Simulation summary

* NaLiCaBr4 (Cm): LDA (remark: doubtful: it includes the strain energy of another functional's geometry) energy of mixing from Li2CaBr4 and Na2CaBr4 in the C2/m structure 6.514 meV/atom